Calculated properties

According to PET-OMat-S (machine-learned potential), monoclinic nickel monosilicide (C2/m, no. 12) has a unit cell volume of 97.46 Å³ and a number of formula units Z of 4.